r²SCAN with HSE06 band edges run on O6SnTi2 (#162), Ti self-interstitial (remark: further charges may be stable) finished: emission width at 300 K (hole capture at charge +3) = 0.64 eV
r²SCAN with HSE06 band edges run on LiH (Fm-3m), Cr on Li's site finished: emission width at 300 K (hole capture at charge +1) = 0.71 eV
r²SCAN with HSE06 band edges run on alpha-F2HK (#140), S substitutional on F (remark: further charges may be stable) finished: emission width at 300 K (hole capture at charge -1) = 0.90 eV
r²SCAN with HSE06 band edges run on BKNa2O3 (#59), Pm substitutional on Na (remark: further charges may be stable) finished: emission width at 300 K (hole capture at charge +1) = 0.64 eV
r²SCAN with HSE06 band edges run on akimotoite (MgO3Si) (#148), F substitutional on O finished: emission width at 300 K (hole capture at charge -1) = 1.05 eV
r²SCAN with HSE06 band edges run on Ca5Si2O8(CO3) (P21/c), Al on Si's site, site 4e at 0.44 0.22 0.37 (remark: further charges may be stable) finished: emission width at 300 K (electron capture at charge 0) = 0.74 eV
DD-RSH-CAM run on 4H-CSi, Co substitutional on C, Wyckoff position 2a (0, 0, 0.19) (remark: further charges may be stable) finished: emission width at 300 K (hole capture at charge +1) = 0.52 eV
r²SCAN with HSE06 band edges run on CsLiO4S (#62), Mg substitutional on Li (remark: The perfect crystal gains by a distortion that a defect or a carrier set off in another calculation, so it is probably unstable at 0 K, and these numbers are for the undistorted form) finished: emission width at 300 K (hole capture at charge 0) = 0.80 eV
r²SCAN+rVV10 with HSE06 band edges run on Al4Se7Sn (#7), In substitutional on Sn finished: emission width at 300 K (electron capture at charge 0) = 0.50 eV
r²SCAN with HSE06 band edges run on kesterite Ag2GeS4Zn (#82), N substitutional on S finished: emission width at 300 K (electron capture at charge 0) = 0.25 eV
r²SCAN with HSE06 band edges run on zinc-blende GaP (F-43m), interstitial P finished: emission width at 300 K (hole capture at charge -1) = 0.31 eV
r²SCAN with HSE06 band edges run on MgSc2S4 (Fd-3m), S vacancy (remark: further charges may be stable) finished: emission width at 300 K (hole capture at charge 0) = 0.49 eV